Calculated properties

[the Bethe-Salpeter equation (on r2SCAN's bands)] triclinic Br₃HS₃Zr₂ [P1]: BSE binding energy of the lowest singlet exciton = 1.064 eV, energy offset ΔE of the lowest optically bright exciton from the lowest singlet state = 320 meV, total oscillator strength f_tot of the first bright exciton = 0.14 per nm³, oscillator strength of the first bright exciton along its strongest polarization direction = 0.4 per nm³, E(S_1) − E(T_1) = 139.6 meV
[the Bethe-Salpeter equation (on r2SCAN's bands)] monoclinic BrCl₅Lu₂O [Cm]: BSE binding energy of the lowest singlet exciton = 2.226 eV, E(S_1) − E(T_1) = 862.1 meV
[the Bethe-Salpeter equation (on r2SCAN's bands)] monoclinic BrNbO₂ [P2₁/m]: BSE binding energy of the lowest singlet exciton = 0.315 eV
[the Bethe-Salpeter equation (on r2SCAN's bands)] orthorhombic Rb₃S₄Ta [Pnma]: BSE binding energy of the lowest singlet exciton = 1.400 eV, energy offset ΔE of the lowest optically bright exciton from the lowest singlet state = 280 meV, energy spacing from the lowest singlet exciton (S_1) to the first nondark one = 280 meV, total oscillator strength f_tot of the first bright exciton = 0.34 per nm³, oscillator strength of the first bright exciton along its strongest polarization direction = 1.0 per nm³, E(S_1) − E(T_1) = 252.4 meV
[the Bethe-Salpeter equation (on r2SCAN's bands)] orthorhombic Br₂CsH [Immm]: BSE binding energy of the lowest singlet exciton = 1.503 eV, energy offset ΔE of the lowest optically bright exciton from the lowest singlet state = 0.000 meV, energy spacing from the lowest singlet exciton (S_1) to the first nondark one = 0.000 meV, total oscillator strength f_tot of the first bright exciton = 9.76 per nm³, oscillator strength of the first bright exciton along its strongest polarization direction = 29.3 per nm³, E(S_1) − E(T_1) = 1096.0 meV
[the Bethe-Salpeter equation (on r2SCAN's bands)] Cs6OSe2 [P-3m1]: BSE binding energy of the lowest singlet exciton = 0.727 eV, energy offset ΔE of the lowest optically bright exciton from the lowest singlet state = 438 meV, total oscillator strength f_tot of the first bright exciton = 0.16 per nm³, oscillator strength of the first bright exciton along its strongest polarization direction = 0.2 per nm³, E(S_1) − E(T_1) = 17.2 meV
[the Bethe-Salpeter equation (on r2SCAN's bands)] triclinic BHO₄Te [P1], gap: HSE06: BSE binding energy of the lowest singlet exciton = 0.861 eV, E(S_1) − E(T_1) = 817.2 meV
[the Bethe-Salpeter equation (on r2SCAN's bands)] trigonal AlN₂Sc [P3m1]: BSE binding energy of the lowest singlet exciton = 0.410 eV, energy offset ΔE of the lowest optically bright exciton from the lowest singlet state = 0.000 meV, energy spacing from the lowest singlet exciton (S_1) to the first nondark one = 0.000 meV, total oscillator strength f_tot of the first bright exciton = 2.76 per nm³, oscillator strength of the first bright exciton along its strongest polarization direction = 4.1 per nm³, E(S_1) − E(T_1) = 50.9 meV
[the Bethe-Salpeter equation (on r2SCAN's bands)] monoclinic Hg₂O₄S [C2]: BSE binding energy of the lowest singlet exciton = 0.475 eV, energy offset ΔE of the lowest optically bright exciton from the lowest singlet state = 0.000 meV, total oscillator strength f_tot of the first bright exciton = 0.81 per nm³, oscillator strength of the first bright exciton along its strongest polarization direction = 2.4 per nm³, E(S_1) − E(T_1) = 441.5 meV
[the Bethe-Salpeter equation (on r2SCAN's bands)] beta-K₂O₄S, gap: G0W0: BSE binding energy of the lowest singlet exciton = 1.335 eV, energy spacing from the lowest singlet exciton (S_1) to the first nondark one = 79 meV, E(S_1) − E(T_1) = 214.1 meV
[the Bethe-Salpeter equation (on r2SCAN's bands)] Rb2Ga2As2O7 [P-3m1], gap: G0W0: BSE binding energy of the lowest singlet exciton = 1.475 eV, energy offset ΔE of the lowest optically bright exciton from the lowest singlet state = 0.000 meV, energy spacing from the lowest singlet exciton (S_1) to the first nondark one = 0.000 meV, total oscillator strength f_tot of the first bright exciton = 4.33 per nm³, oscillator strength of the first bright exciton along its strongest polarization direction = 6.5 per nm³, E(S_1) − E(T_1) = 886.0 meV
[the Bethe-Salpeter equation (on r2SCAN's bands)] rhombohedral Cl₃KSn [R3̄]: BSE binding energy of the lowest singlet exciton = 1.083 eV, energy offset ΔE of the lowest optically bright exciton from the lowest singlet state = 362 meV, total oscillator strength f_tot of the first bright exciton = 0.90 per nm³, oscillator strength of the first bright exciton along its strongest polarization direction = 2.7 per nm³, E(S_1) − E(T_1) = 640.2 meV
[the Bethe-Salpeter equation (on r2SCAN's bands)] orthorhombic GeO₄W [Pmmn]: BSE binding energy of the lowest singlet exciton = 0.788 eV, energy offset ΔE of the lowest optically bright exciton from the lowest singlet state = 8 meV, total oscillator strength f_tot of the first bright exciton = 2.55 per nm³, oscillator strength of the first bright exciton along its strongest polarization direction = 7.6 per nm³, E(S_1) − E(T_1) = 422.0 meV
[the Bethe-Salpeter equation (on r2SCAN's bands)] NbAs7O13 [R3m], gap: G0W0: BSE binding energy of the lowest singlet exciton = 1.828 eV, energy offset ΔE of the lowest optically bright exciton from the lowest singlet state = 604 meV, energy spacing from the lowest singlet exciton (S_1) to the first nondark one = 181 meV, total oscillator strength f_tot of the first bright exciton = 0.46 per nm³, oscillator strength of the first bright exciton along its strongest polarization direction = 0.7 per nm³, E(S_1) − E(T_1) = 351.0 meV
[the Bethe-Salpeter equation (on r2SCAN's bands)] Cs2S2O5 [P21/m]: BSE binding energy of the lowest singlet exciton = 1.803 eV, energy offset ΔE of the lowest optically bright exciton from the lowest singlet state = 59 meV, energy spacing from the lowest singlet exciton (S_1) to the first nondark one = 59 meV, total oscillator strength f_tot of the first bright exciton = 1.05 per nm³, oscillator strength of the first bright exciton along its strongest polarization direction = 3.2 per nm³, E(S_1) − E(T_1) = 1527.6 meV
[the Bethe-Salpeter equation (on r2SCAN's bands)] tetragonal scheelite BiO₄V: BSE binding energy of the lowest singlet exciton = 0.317 eV, energy offset ΔE of the lowest optically bright exciton from the lowest singlet state = 0.000 meV, total oscillator strength f_tot of the first bright exciton = 4.32 per nm³, oscillator strength of the first bright exciton along its strongest polarization direction = 6.5 per nm³, E(S_1) − E(T_1) = 56.4 meV